Simulation summary

compound & space group & case & functional & result \\
\hline
Ag2Te4O11 & P-1, triclinic & (010) surface plane, top layer half a layer of O, then half a layer of O and O & r2SCAN & outward relaxation of surface O atoms relative to the slab center -0.31 angstrom \\
K4AgAu & I422, tetragonal & - & PBEsol & volume per atom 36.6 A^3/atom \\
Rb2CuCrS4 & Fddd, orthorhombic & - & r²SCAN+rVV10 & minimum Cr–S interatomic distance 2.15 angstrom; minimum Cu–S interatomic distance 2.27 angstrom; minimum Rb–S interatomic distance 3.34 angstrom \\
V4Mn3Ni & Pmmm & - & r²SCAN with spin–orbit coupling & mL(Ni) with spins along the a direction 0.014 μB \\
K2GeSe3 & P-1 & - & the study of doping limits (r²SCAN+rVV10, against HSE06's band edges) & n-type doping limit below the conduction band minimum 0.29 eV \\
Ce3Sn5 & Cmcm & - & r2SCAN & bulk resistivity times mean free path along the axis where the product is largest 34.5 ×10⁻¹⁶ Ω m²; spin polarization P of the electric current -20 % \\
WMo2 & Fmmm, orthorhombic & - & r2SCAN & G-modulus 139 GPa; E 359 GPa \\
P-62m Pt2Ge(10-10) on C2/m Nb2Se(001) & - & - & r²SCAN+rVV10 & interfacial work of separation 1.90 J/m2; shortest nearest-neighbour distance across the interface 2.59 angstrom; Φ(Pt2Ge) − Φ(Nb2Se) 1.53 eV \\